Calculated properties

Compound; Symmetry; Theory; Maximum phonon frequency [cm-1]; Average phonon frequency [cm-1]; T_D derived from the average phonon frequency [K]; Maximum phonon gap [cm-1]; Zero-point vibrational energy (ZPVE) [meV/atom]; c_V(298 K) [J/(g K)]
orthorhombic barium iron titanium oxide (Ba₄FeTi₂O₁₀); Cmce, No. 64; r2SCAN+U; 799; 310; 594; 30; 57.6; 0.397